Am2 N1 O1 (R-3m); r2SCAN meta-GGA; cell volume V (hexagonal axes, Z = 3): 191.4 Å³
ZnPbSnSe3 (P3m1); PET-MAD-S 1.6 (machine-learned potential) (remark: doubtful: it relaxed to a cell whose proportions differ from the given one's by over 8%); conventional cell volume: 163.5 Å³; number of atoms in the cell: 6; volume per atom: 27.26 Å³
CdO (cadmium oxide) (Fm-3m); r2SCAN meta-GGA; volume of the unit cell: 104.2 Å³; number of formula units Z: 4
Al1 As1 In2 P2 (P3m1); DFT (PBEsol); cell volume: 147.1 Å³; number of atoms in the cell: 6
Cu1 Sn1 (P6/mmm); DFT (PBEsol); volume of the unit cell: 112.7 Å³; number of formula units Z: 3
Br6 Se1 Tl2 (I4/m); r2SCAN meta-GGA; conventional cell volume: 571.5 Å³; number of atoms in the cell: 18
Ag2 Cl6 Ge1 Sr1 (R3); MACE-MPA-0 (machine-learned potential); unit cell volume (hexagonal axes, Z = 3): 845.4 Å³; volume per atom: 28.18 Å³
Cu5 In1 (Cmmm); r2SCAN meta-GGA; cell volume V (12 atoms): 156.5 Å³
Co2 Dy1 Ge2 (I4/mmm); r2SCAN meta-GGA; unit cell volume (10 atoms): 156.9 Å³
delafossite palladium cobaltate (R-3m); r2SCAN+rVV10; volume of the unit cell (hexagonal axes): 121.6 Å³; number of formula units Z: 3; volume per atom: 10.13 Å³
Mo3 O12 Rb2 Se1 (P31c); r2SCAN meta-GGA; conventional cell volume: 558.0 Å³; number of formula units Z: 2
ZrTi5NbBi (Amm2); DFT (PBEsol); unit cell volume (16 atoms): 290.5 Å³; volume per atom: 18.16 Å³
Al1 Au1 S2 (P2/c); HSE06 hybrid DFT; unit cell volume (8 atoms): 150.6 Å³
Np1 O6 Pb1 Rb2 (Fm-3m); r2SCAN meta-GGA; unit cell volume: 619.2 Å³; number of atoms in the cell: 40; volume per atom: 15.48 Å³
V2S5 (Pmmn); DFT (PBE); unit cell volume (14 atoms): 398.9 Å³; volume per atom: 28.50 Å³
Ba1 C1 Cl1 N1 S1 (P2<sub>1</sub>/m); rev-vdW-DF2; cell volume (10 atoms): 230.6 Å³
LaHfTaO6 (P312); r2SCAN meta-GGA; volume of the unit cell: 128.8 Å³; number of formula units Z: 1; volume per atom: 14.31 Å³
Mg2SiGeP3Bi (P1); r2SCAN meta-GGA; cell volume V: 191.0 Å³; number of formula units Z: 1
rock-salt AlP (Fm-3m); DFT (PBEsol); unit cell volume: 127.6 Å³; number of atoms in the cell: 8
NiAl (nickel monoaluminide) (P-6m2); DFT (PBE); cell volume V (Z = 1): 25.19 Å³
Ge1 In2 Na2 S6 (Cc); r2SCAN+rVV10; volume of the conventional unit cell (Z = 4): 1099 Å³; volume per atom: 24.97 Å³
body-centered tetragonal indium; PET-MAD-S 1.6 (machine-learned potential); conventional cell volume: 52.03 Å³; number of atoms in the cell: 2
half-Heusler GdPdBi; BEEF-vdW; unit cell volume: 321.1 Å³; number of atoms in the cell: 12
Co1 Hg1 Mg1 O6 W1 (P1); r2SCAN+U; unit cell volume (20 atoms): 267.6 Å³
O'3-NaNiO2 (C2/m); r2SCAN meta-GGA; unit cell volume: 77.96 Å³; number of formula units Z: 2; volume per atom: 9.745 Å³
Ca1 Sr4 Te8 Y3 (R-3m); r2SCAN+rVV10; unit cell volume (hexagonal axes): 1569 Å³; number of formula units Z: 3
iodargyrite (silver iodide); r2SCAN-L; unit cell volume (Z = 2): 144.5 Å³
Al1 Au1 V2 (P4/mmm); r2SCAN meta-GGA; unit cell volume (Z = 1): 59.80 Å³; volume per atom: 14.95 Å³
MoSi2-type Zr<sub>2</sub>Pd; MACE-MPA-0 (machine-learned potential); unit-cell volume (Z = 2): 120.0 Å³
half-Heusler LiMgSb (F-43m); r2SCANh; volume of the unit cell (12 atoms): 290.5 Å³; volume per atom: 24.21 Å³
Au1 F3 Ni1 (R-3); PBE+U; cell volume (hexagonal axes, 30 atoms): 423.9 Å³
Ti4VAl2B3 (R-3m); DFT (PBE); conventional cell volume (hexagonal axes): 418.5 Å³; number of atoms in the cell: 30